Computed values

hexagonal ordered Ga₀.₅Al₀.₅Te [P6̄m2], Te vacancy, on the 2i site with fractional coordinates 2/3, 1/3, 0.14
functional: r²SCAN+rVV10 with HSE06 band edges
remark: further charges may be stable
E_ZPL (electron capture, initial charge 0): 0.63 eV
relaxation energy for electron capture in charge state 0: 0.34 eV
⟨ħω⟩ (e⁻ capture, initial q = 0): 12 meV
lower limit on the Huang–Rhys factor for electron capture by a center of charge 0: 28.5
classical barrier for electron capture by multiphonon emission at a center of charge 0: 0.06 eV